Simulation summary

zincblende carborundum, Li_Si
functional: DD-RSH-CAM
(-2/-3) charge transition level above the VBM: 2.42 eV
(-2/-3) charge transition level below the CBM: 0.03 eV

Cs4FeSe4 in P4_2/nmc
functional: r2SCAN+rVV10 shifted to the HSE06 gap
calculated onset–gap separation (E_onset − E_gap): 0.09 eV
coefficient of direct absorption for 589 nm light: 13 per μm
ideal solar cell efficiency η (thickness L = 0.5 μm, direct absorption): 10.7 %

Cd3InCr8AsSe3S12 in P1
functional: r²SCAN
volume: 20.2 Å^3/atom

YMn2Ga2C in P4/mmm
functional: PBEsol+SOC
net spin moment: 0.33 μ_B/atom

Ag2SeBr8 in P-1
functional: r2SCAN+rVV10
volume: 29.2 Å^3/atom

S in P3221, +1.2% shear strain between [1-100] and [11-20]
functional: rVV10
lowest zone-center optical phonon frequency (negative if imaginary): 19.01 cm^-1

Sr2AlGaSn2H2 in P3m1
functional: SG4
remark: doubtful: it includes the strain energy of another functional's geometry
formation energy: -0.46 eV atom⁻¹

MgGeTeO6 in P312, constrained to the CdGeTeO6 lattice
functional: GGA-PBEsol
bulk modulus K: 78 GPa

Sr6TiO8 in Fm-3m, Co_Ti
functional: HSE
remark: further charges may be stable
(+1/0) charge transition level above the VBM: 0.71 eV
(+1/0) charge transition level below the CBM: 4.04 eV
(0/-1) charge transition level above the VBM: 1.31 eV
(0/-1) charge transition level below the CBM: 3.44 eV
(-1/-2) charge transition level above the VBM: 2.46 eV
(-1/-2) charge transition level below the CBM: 2.28 eV

LiBaVCl6 in P312
functional: HSE
calculated minimum direct energy gap: 2.97 eV

K3La3CeSe8 in R-3m
functional: r2SCAN+rVV10
average Bader volume of K: 22.2 Å3
average Bader volume of La: 22.4 Å3
average Bader volume of Ce: 19.7 Å3
average Bader volume of Se: 41.8 Å3

LiAcBe2H8 in P-3
functional: r²SCAN
elastic stiffness C11: 59.8 GPa
elastic stiffness C12: 3.9 GPa
elastic stiffness C13: 2.6 GPa
elastic stiffness C33: 71.6 GPa
elastic stiffness C44: 14.8 GPa
elastic stiffness C14: 0.7 GPa

KPbBrF2 in Cmcm
functional: r2SCAN + spin-orbit coupling
spin splitting of the valence band: 0.00 meV
valence-band spin-splitting constant: 0.00 eV Å
conduction-band spin splitting: 0.00 meV
spin-splitting coefficient α for conduction electrons: 0.00 eV Å

KNa2NpI6 in R3
functional: r2SCAN+rVV10
effective density of states for holes at room temperature: 2.7e+20 per cm³
separation of the two highest valence bands in the VBM spin channel: 0.08 eV
splitting between the highest spin-up and highest spin-down valence states: 1.25 eV

Li6Co2OF11 in P1
functional: r2SCAN+U
hole effective mass at 12 degrees from the direction perpendicular to the bc plane: 20 m₀
m_h* (15° from b): 44 m₀

bixbyite diindium trioxide in Ia-3, Sn_In-V_In complex
functional: HSE
remark: the host may rearrange around Sn_In–v_In(+1)
metastable (+1/0) charge transition level above the VBM: 1.90 eV
metastable (+1/0) charge transition level below the CBM: 0.71 eV

amorphous Si51Sr30Al19 oxynitride with 19% N
functional: r²SCAN
remark: a learned potential made the glass
static dielectric constant: 8.57

CaPdAuGe2 in I-4m2
functional: r²SCAN
remark: metallic, and in good metals electrons carry most of the heat
B/G: 3.39
longitudinal speed of sound: 3.92 km s⁻¹
transverse sound velocity: 1.80 km s⁻¹
Debye sound velocity v_D: 2.03 km s⁻¹
Debye temperature: 225 K
minimum lattice thermal conductivity κ_min: 0.58 W/m·K

LiTi2I6 in P-1
functional: r2SCAN+U+rVV10
calculated monolayer bandgap E_g: 0.74 eV
calculated minimum direct band gap of the monolayer: 0.74 eV
calculated energy gap of an isolated layer including spin–orbit effects: 0.74 eV

Ca2MgZn4Si3 in P-4m2
functional: r²SCAN
absorptive part ε_2 of the interband dielectric function averaged from 800 to 2500 nm: 14

MoSbBi in I4/mmm, +1.5% biaxial strain in the (001) plane
functional: HSE06+D3(BJ)
remark: doubtful
mean density of states in a window of roughly ±0.2 eV centred on E_F: 0.460 states/eV per atom

La2Mg4FeCu in Amm2
functional: r²SCAN
net spin moment: 0.24 μ_B/atom

Na3VO3Se in R3c
functional: r2SCAN shifted to the HSE06 gap
long-wavelength refractive index: 1.92
electronic dielectric constant: 3.70
refractive index at a wavelength of 589 nm: 2.00
long-wavelength birefringence: 0.132
birefringence at 589 nm: 0.186
constringence: 17

TiTaMoMn in P4mm
functional: r²SCAN
NN Ti–Mo separation: 2.71 angstrom
NN Ta–Mo separation: 2.73 angstrom
NN Ta–Mn separation: 2.75 angstrom

rhombohedral PdCoO2(01-15)/tetragonal Pd4S(110)
functional: r2SCAN+rVV10
work of separation (WoS): 2.98 J/m2
shortest nearest-neighbor distance across the interface: 2.06 angstrom
work function difference (PdCoO2 minus Pd4S): -0.44 eV

Sr3IrO6 in R-3, evaluated at temperature T = 300 K
functional: r²SCAN
frequency at 50% cumulative lattice thermal conductivity: 45 cm^-1
frequency at 90% cumulative lattice thermal conductivity: 105 cm^-1

Sc2Pt2GaGe3 in Cm
functional: r²SCAN
unscreened Drude ħω_p: 3.32 eV
smallest eigenvalue of the unscreened plasma frequency tensor: 2.46 eV
lowest-energy plasmon: 17.35 eV
percentage of solar radiation absorbed by an opaque slab: 46 %
light transmittance τ_v of a 10 nm layer: 20 %
hyperbolic spectral bandwidth Δ(ħω): 0.00 eV

Hf3Ag4 in I4/mmm
functional: r²SCAN
electronic density of states at the Fermi level N(E_F): 0.32 per eV per atom

SrPuV2O8 in I-4m2
functional: r²SCAN
volume: 14.3 Å^3/atom

caesium uranate in Pnma, (001) facet
functional: r2SCAN+rVV10
surface ionisation energy: 2.74 eV

Ag2AuPSe4 in I-4
functional: r2SCAN+rVV10
NN P–Se separation: 2.25 angstrom
NN Au–Se separation: 2.57 angstrom
NN Ag–Se separation: 2.61 angstrom

Ba2Mg(BO3)2 in R-3m
functional: r²SCAN
E_above_hull: 0.0 meV/atom
E_coh: 6.22 eV atom⁻¹
crystal density: 5.05 g cm⁻³